Ca8Bi5P (space group I-4) | r2SCAN+rVV10 | atomic volume: 30.1 A^3/atom
TiTa3 (space group Amm2, #38) | r2SCAN | B0: 177 GPa
Ni4ZnSn (space group C2/m, #12) | r2SCAN | resistivity × MFP, worst axis: 10.7 ×10⁻¹⁶ Ω m²
SrAg2F6 (space group Cmcm, #63) | r2SCAN | ΔEf: -2.21 eV atom⁻¹